Simulation summary

Gd₂O₁₀Rb₅Sc₃ [P2/c, #13] by r2SCAN+U, at the ground state's structure → estimated depth of Ce³⁺'s 5d level below the conduction band 0.27 eV